Simulation summary

Crystal	Space group	System	Method	Result
Cu6Zn3As4S12	R3	-	HSE06	calculated band-gap energy 1.64 eV
triclinic C<sub>13</sub>H<sub>9</sub>AuCl<sub>3</sub>N	P-1	-	HSE06	calculated band-gap energy 2.07 eV
triclinic Ba<sub>12</sub>MoP<sub>12</sub>SbSn<sub>2</sub>	P1	-	r2SCAN+rVV10	calculated density 4.74 g/cm³; energy relative to competing phases 80 meV per atom; atomization energy per atom 4.10 eV per atom
Ti<sub>5</sub>Se<sub>4</sub>(110)/Ni<sub>3</sub>Se<sub>2</sub>(10-11) interface	-	-	r2SCAN+rVV10	work of interfacial separation 0.965 J m-2; shortest nearest-neighbor distance across the interface 2.42 angstrom; V<sub>CPD</sub> -1.05 eV
monoclinic SSe<sub>7</sub>TaW<sub>3</sub>	Cm	-	rev-vdW-DF2	calculated band-gap energy 0.00 eV
CdSc2S4	Fd-3m	-	r2SCAN+SOC	intrinsic Seebeck coefficient at 900 K with DOS scattering -728 μV K⁻¹
cubic Tb<sub>2</sub>Sn<sub>2</sub>O<sub>7</sub> (terbium stannate)	Fd-3m	-	r2SCAN	mean atomic volume 12.8 Å³/atom
orthorhombic AuO<sub>7</sub>S<sub>2</sub>Ta	Cmcm	on the lattice of AgS2TaO7	rev-vdW-DF2	strong-absorption onset (α = 10 μm⁻¹) 3.416 eV; optical reflectivity at a wavelength of 589 nm 16.31 %; refractive index at a wavelength of 589 nm 2.354; extinction coefficient k at 589 nm 0.039; refractive index at a wavelength of 193 nm 1.745; extinction coefficient k at 193 nm 1.060
HfCu5Al7	Imm2	-	r2SCAN	compression modulus 132 GPa
orthorhombic Ag<sub>4</sub>Sn<sub>4</sub>Sr<sub>3</sub>	Immm	-	r2SCAN	Sr 4d contribution to N(E<sub>F</sub>) in states per eV per Sr atom 0.47; Ag 4d contribution to N(E<sub>F</sub>) in states per eV per Ag atom 0.066; Sn 5s contribution to N(E<sub>F</sub>) in states per eV per Sn atom 0.052; Sn 5p contribution to N(E<sub>F</sub>) in states per eV per Sn atom 0.67
tetragonal BiNaOTe	P4/nmm	-	r2SCAN	min. optical phonon freq. at Γ (imag. as negative) -42.85 1/cm
tetragonal Cd<sub>2</sub>CuGaSe<sub>4</sub>	I-42m	-	HSE06	magnetic moment 0.00 μB per atom